DFT results

Within r2SCANh, TaSbO4 (No. 15) is found to have a high-frequency relative permittivity of 5.19, a minimum optical phonon frequency at q = 0 of -91 1/cm and a top of the phonon spectrum at Γ with the LO–TO correction applied of 797 1/cm. HfYF7 (No. 4) was studied in hybrid DFT (HSE06), where its high-frequency relative permittivity equals 2.12, its n equals 1.46, its birefringence equals 0.010, its reflectance in the transparent region below the gap equals 0.034 and its electronic polarizability αe equals 8.95 Å³ per formula unit. GaZnBaF7 (No. 14) was studied in DFT (r2SCAN), where its high-frequency relative permittivity equals 2.37, its ionic dielectric constant ε_ion equals 6.70, its n equals 1.54, its birefringence equals 0.019, its reflectance in the transparent region below the gap equals 0.045 and its electronic polarizability αe equals 9.78 Å³ per formula unit. Within DFT (r2SCAN), Ag3GeF7 (No. 8) is found to have a high-frequency relative permittivity of 2.90, an ionic dielectric constant ε_ion of 7.15, a n of 1.70, a birefringence of 0.121, a reflectance in the transparent region below the gap of 0.068 and an electronic polarizability αe of 14.2 Å³ per formula unit. Within DFT (r2SCAN), LiBF4 (P3121) is found to have a high-frequency relative permittivity of 1.68, an ionic dielectric constant ε_ion of 1.96, a n of 1.30, a birefringence of 0.003, a reflectance in the transparent region below the gap of 0.017 and an electronic polarizability αe of 3.23 Å³ per formula unit. cubic pyrochlore bismuth pyrotitanate was studied in hybrid DFT (HSE06), where its high-frequency relative permittivity equals 6.64, its n equals 2.58, its birefringence equals 0.000, its reflectance in the transparent region below the gap equals 0.194 and its electronic polarizability αe equals 21.4 Å³ per formula unit. NbEuNaKO5 (No. 129) was studied in hybrid DFT (HSE06), where its high-frequency relative permittivity equals 3.32, its n equals 1.82, its birefringence equals 0.064, its reflectance in the transparent region below the gap equals 0.085 and its electronic polarizability αe equals 13.8 Å³ per formula unit. Within r2SCAN and r2SCAN+rVV10, CuAu-ordered Ga2SbAs (P-4m2) is found to have a high-frequency relative permittivity of 14.2, an ionic dielectric constant ε_ion of 1.66, a n of 3.77, a birefringence of 0.024, a reflectance in the transparent region below the gap of 0.338 and an electronic polarizability αe of 19.8 Å³ per formula unit. Within DFT (r2SCAN), NbCa3N3 (No. 63) is found to have a high-frequency relative permittivity of 9.34, an ionic dielectric constant ε_ion of 9.76, a n of 3.06, a birefringence of 1.606, a reflectance in the transparent region below the gap of 0.257 and an electronic polarizability αe of 21.0 Å³ per formula unit. Within r2SCANh, Sn2CdBeP4 (No. 82) is found to have a high-frequency relative permittivity of 9.60, a minimum optical phonon frequency at q = 0 of 84 1/cm and a top of the phonon spectrum at Γ with the LO–TO correction applied of 534 1/cm. Ba3Y2O6 (I4/mmm) was studied in hybrid DFT (HSE06), where its high-frequency relative permittivity equals 3.63, its n equals 1.91, its birefringence equals 0.050, its reflectance in the transparent region below the gap equals 0.097 and its electronic polarizability αe equals 22.9 Å³ per formula unit. GeSiAsP (No. 156) was studied in hybrid DFT (HSE06), where its high-frequency relative permittivity equals 9.47, its n equals 3.08, its birefringence equals 0.561, its reflectance in the transparent region below the gap equals 0.259 and its electronic polarizability αe equals 15.8 Å³ per formula unit.